Calculated properties

PBEsol+SOC run on Sr3NbFe2S9 (P-3m1) finished: density of states N(E) averaged over approximately EF ± 0.4 eV = 0.570 states/eV per atom, maximum local spin moment = 2.507 Bohr magnetons, largest orbital moment magnitude on any atom = 0.062 Bohr magnetons
vdW-DF-cx run on TaPd5 (P2/m) finished: density of states N(E) averaged over approximately EF ± 0.4 eV = 0.518 states/eV per atom
HSE06+D3(BJ) run on TaSn2SSe5 (P3m1), substitutional Pb impurity at the Sn site (next to 6 Se), 1 in every 8 substituted finished: density of states N(E) averaged over approximately EF ± 0.4 eV = 0.197 states/eV per atom
r2SCAN-L run on Ba2CuO3 (Immm) (remark: doubtful: a missing or small moment may come from starting with too little spin, or none) finished: density of states N(E) averaged over approximately EF ± 0.4 eV = 0.129 states/eV per atom
hybrid DFT (HSE06) run on InBiS2 (C2/m) finished: density of states N(E) averaged over approximately EF ± 0.4 eV = 0.125 states/eV per atom
DFT (r2SCAN) run on Y6Ge3SeS2 (C2/m) finished: density of states N(E) averaged over approximately EF ± 0.4 eV = 0.228 states/eV per atom, highest phonon frequency at q = 0 for the cell used in the calculation = 232.3 cm^-1, mixing energy relative to Y2GeSe and Y2GeS in the R-3m structure = 3.753 meV per atom
rMS-RPBEl run on NpB12 (Fm-3m) finished: density of states N(E) averaged over approximately EF ± 0.4 eV = 0.377 states/eV per atom, spin polarization ratio near the Fermi energy = 51.72 %, maximum local spin moment = 2.948 Bohr magnetons
DFT (r2SCAN) run on Fe6IrRh2Au3 (C2/m) finished: density of states N(E) averaged over approximately EF ± 0.4 eV = 0.569 states/eV per atom, spin polarization ratio near the Fermi energy = -53.27 %, highest phonon frequency at q = 0 for the cell used in the calculation = 247.4 cm^-1, maximum local spin moment = 3.298 Bohr magnetons, mixing energy relative to Fe2RhAu and Fe2IrAu in the P4/mmm structure = -7.785 meV per atom
DFT (r2SCAN) run on inverse perovskite La3InN, neutral vacancy on the N sublattice, 40 atoms per supercell finished: density of states N(E) averaged over approximately EF ± 0.4 eV = 0.591 states/eV per atom
HSEsol run on RuAl5 (I4/mcm), neutral vacancy on the Al sublattice (2-fold site), 24 atoms per supercell finished: density of states N(E) averaged over approximately EF ± 0.4 eV = 0.375 states/eV per atom
hybrid DFT (HSE06) run on MgPt6Ga (P4/mmm) finished: density of states N(E) averaged over approximately EF ± 0.4 eV = 0.520 states/eV per atom
HISS run on Ta3B2 (P4/mbm), substitutional Ir impurity at the Ta site (6-fold site), 1 in every 18 substituted finished: density of states N(E) averaged over approximately EF ± 0.4 eV = 0.192 states/eV per atom